## delafossite ScAgO$_2$
mBEEF results
cell volume V (hexagonal axes): 169.6 Å³
number of formula units Z: 3

## TlScO$_2$ (Ima2, no. 46)
SevenNet-l3i5+D3(BJ) (machine-learned potential) results
cell volume V (16 atoms): 290.5 Å³
volume per atom: 18.16 Å³

## SnTe$_2$ (Fd$\bar{3}$m, no. 227)
PBEsol results
cell volume V (48 atoms): 1460 Å³

## Cs2NaMn3Sn3 (P6/mmm)
r2SCAN results
cell volume V: 714.1 Å³
number of atoms in the cell: 18
volume per atom: 39.67 Å³

## C$_7$H$_7$N$_3$O$_3$ (Pmn2$_1$, no. 31)
r²SCAN+rVV10 results
cell volume V (Z = 2): 380.0 Å³

## Ba3SiAlSn2 (Imm2)
BEEF-vdW results
cell volume V: 491.5 Å³
number of atoms in the cell: 14
volume per atom: 35.11 Å³

## Ra$_2$LaFeO$_6$ (Fm$\bar{3}$m, no. 225)
HSE06 results
remark: not the ground state
cell volume V: 604.4 Å³
number of atoms in the cell: 40

## CaLuHg6 (P-6m2)
r2SCAN results
cell volume V (8 atoms): 187.4 Å³